Calculated properties

| compound | symmetry | system | method | remark | result |
|---|---|---|---|---|---|
| KSn₂I₄Br | I4/mcm | - | DD-RSH-CAM with spin-orbit coupling | - | calculated minimum direct energy gap less the fundamental gap with the dielectric-dependent range-separated hybrid DD-RSH-CAM 0.04 eV |
| Ge₅As₄P₂₅ | P1 | - | r2SCAN+rVV10 | - | ΔEf 0.1 eV/atom |
| Cs₃U₂SCl₁₀ | I4/mmm | - | r2SCAN+U | - | spontaneous magnetization 0.059 T |
| MgTiN2 | R-3m | holes | r2SCAN + SOC | The undoped crystal's own electrons and holes change the coefficient by 10 μV/K or more up to 10¹⁸ per cm³ at 600 K and up to 10¹⁹ at 900 K, and the second set's often at heavier doping and lower temperature too. Those values hang on the gap, and on giving electrons and holes the same relaxation time. r2SCAN usually makes a gap too narrow. HSE06 gives these bands a gap of 1.27 eV | max. power factor/τ (T = 300 K) 12 ×10¹⁰ W/(m K² s); max. power factor/τ (T = 600 K) 39 ×10¹⁰ W/(m K² s); max. power factor/τ (T = 900 K) 71 ×10¹⁰ W/(m K² s) |
| Ta₃Te₄Se₂ | C2/m | - | r2SCAN+rVV10 | - | optical absorption per unit volume of a small spherical particle in water between 400 and 700 nm 15 μm²/μm³; optical absorption per unit volume of a small spherical particle in water between 700 and 1350 nm 7.4 μm²/μm³ |
| Cu₅AuGa₂ | I4/mmm | - | r2SCAN | - | imaginary part of the interband dielectric function at 0.5 eV 51; imaginary part of the interband dielectric function at 0.75 eV 23; imaginary part of the interband dielectric function at 1 eV 8.8; imaginary part of the interband dielectric function at 1.25 eV 6.1; imaginary part of the interband dielectric function at 1.5 eV 7.5; imaginary part of the interband dielectric function at 2 eV 13 |
| Ba₃In₂Sb₄ | C2/c | - | r2SCAN+rVV10 | - | barium 5p occupation number per atom 6.0; Ba 5p-band center vs. VBM (occupied states) -13.92 eV; indium 5s occupation number per atom 1.1; In 5s-band center vs. VBM (occupied states) -6.10 eV; indium 5p occupation number per atom 2.0; antimony 5s occupation number per atom 1.7 |
| wurtzite-stannite Cu₂ZnSiSe₄ | - | - | r2SCAN+rVV10 | - | calculated Kane energy at the minimum direct band gap 1.31 eV |
| InGa₃P₂Sb₂ | Amm2 | - | SevenNet-0 (machine-learned potential) | - | softest optical mode frequency at q = 0 (negative if unstable) 46.96 1/cm |
| HgBiSb | P3m1 | - | AM05 | - | mean density of states in a window of roughly ±0.4 eV centred on EF 0.394 states/eV per atom; maximum phonon frequency at Γ (simulation cell) 126.7 1/cm; mixing energy relative to HgSb₂ and HgBi₂ in the P-3m1 structure -0.643 meV/atom |
| CaCF | C2/m | - | r2SCAN | - | mean atoms-in-molecules (AIM) basin volume for Ca 12.1 Å^3; mean atoms-in-molecules (AIM) basin volume for C 17.5 Å^3; mean atoms-in-molecules (AIM) basin volume for F 13.9 Å^3 |
| AlSb(001) with a HfGe₂ overlayer | - | - | r2SCAN with HSE06 band edges | this method failed a lab check: a barrier's change between two contacts on one III–V crystal; this method failed a lab check: a barrier's change between two nitrides or other such compounds on Si or Ge | Schottky barrier to the conduction band 1.04 eV; Schottky barrier to the valence band 0.531 eV |
| ZrRhPdCu | F-43m | - | r2SCAN | - | minimum rhodium–copper bond distance d_min 2.71 angstrom; minimum zirconium–palladium bond distance d_min 2.71 angstrom; minimum zirconium–rhodium bond distance d_min 2.71 angstrom |
| K₂YPuSe₄ | P2/m | - | r2SCAN+rVV10 | - | magnitude of ms(Pu) with SOC 4.63 Bohr magnetons; total spin magnetization with SOC 4.85 μB per formula unit |
| HfSnO₃ | R-3 | - | r2SCAN | - | non-SOC r2SCAN band gap 2.53 eV |
| Nd₂NiGeO₆ | P2₁/c | - | r2SCAN | 4f moments left out | largest atomic magnetic moment 1.64 Bohr magnetons; spontaneous magnetization 0.00 T; magnetic energy difference ΔE = E_other − EFM (lowest-energy other order) -9 meV per magnetic atom |
| Ta₃PtN | Cmcm | - | r2SCAN | - | elastic modulus c44 12.5 GPa; elastic modulus c55 97.6 GPa; elastic modulus c66 140 GPa |
| Pm-3m Sc3InN(100) on Aea2 Si2CN4(100) | - | - | r2SCAN+rVV10 | - | shortest interatomic distance across the interface 2.18 angstrom; interfacial dipole energy -0.982 eV |
| CaZr₂F₁₀ | C2/c | - | r2SCAN | - | modulus of elasticity in shear 22.1 GPa; Young's modulus E 57.7 GPa; Poisson's ratio ν 0.31; density 3.67 g/cm³; incompressibility K 47.3 GPa; universal anisotropic index 2.7 |
| DyCu6O8Cl | Fm-3m | - | r2SCAN | 4f levels left out | calculated band gap 0.0 eV |
| C11H11CaNO7 | P-1 | - | r2SCAN+rVV10 | - | effective mass of electrons 5.30 m0 |
| C₁₀H₆F₂N₄ | P-1 | - | r2SCAN+rVV10 | - | carbon 2p occupation number per atom 2.4; C 2p-band center vs. VBM (occupied states) -6.28 eV; hydrogen 1s occupation number per atom 0.6; H 1s-band center vs. VBM (occupied states) -6.60 eV; nitrogen 2p occupation number per atom 3.5; N 2p-band center vs. VBM (occupied states) -5.13 eV |
| SrOsIrSe₆ | P312 | - | PBEsol | - | ΔEf -0.4 eV/atom |
| Sr₅Ru₂N₆ | C2/c | - | r2SCAN | - | plasma energy ħω_p 0.98 eV; RMS Fermi velocity 1.28 ×10⁵ m/s; figure of merit ρ0λ 69.4 ×10⁻¹⁶ Ω m²; lowest plasma frequency ωp 0.88 eV; largest principal value of ωp 1.11 eV; electrical resistivity times electron mean free path (ρ·λ) for transport along the best axis 53.5 ×10⁻¹⁶ Ω m² |